## Co4Al [I4/m]
r2SCAN meta-GGA results
magnetisation: 1.34 T
spin polarisation at Fermi level: -51 %

## LiMgPO4 [Pnma]
r2SCAN meta-GGA results
distance to the next valence band: 0.00 eV

## Pd3PtCu2 [Cmmm]
r2SCAN meta-GGA results
nearest neighbours (Pd–Cu): 2.66 Å
nearest neighbours (Pd–Pt): 2.69 Å

## Sc2Mg3Zn3 [Pm]
r2SCAN meta-GGA results
resistivity times mean free path along worst axis: 29.4 ×10⁻¹⁶ Ω m²